PBE predicts that CuAu-ordered GaInP2 (P-4m2) has a unit-cell volume of 94.19 Å³ and a number of atoms in the cell of 4. HISS gives Ta8In (I4/mmm) a unit-cell volume (Z = 2) of 332.2 Å³ and a volume per atom of 18.46 Å³. PBE gives La2RhI2 (R-3m) a unit-cell volume (hexagonal axes, Z = 3) of 570.9 Å³ and a volume per atom of 38.06 Å³. r2SCAN gives K4In3GaS8 (P1) a unit-cell volume of 446.2 Å³ and a number of formula units Z of 1. r2SCAN gives Al4Si13O32 (P1) a unit-cell volume of 681.6 Å³ and a number of formula units Z of 1. r2SCAN gives half-Heusler LiZnAs (F-43m) a unit-cell volume (12 atoms) of 206.1 Å³. PBE predicts that NaAg2 (Fd-3m) has a unit-cell volume of 515.4 Å³ and a number of atoms in the cell of 24. PBEsol predicts that NaMgCoH6 (F-43m) has a unit-cell volume (Z = 4) of 280.1 Å³. r2SCAN gives Y7Mg13 (P4/nmm) a unit-cell volume of 1028 Å³, a number of formula units Z of 2 and a volume per atom of 25.69 Å³. HSE06 gives chalcopyrite LiInTe2 (I-42d) a unit-cell volume (Z = 4) of 531.0 Å³. PBEsol gives HfSi3C2Ge2 (P3m1) a unit-cell volume of 117.4 Å³ and a number of atoms in the cell of 8. PBEsol predicts that TaTi4Nb4 (Fmm2) has a unit-cell volume of 613.0 Å³ and a number of atoms in the cell of 36.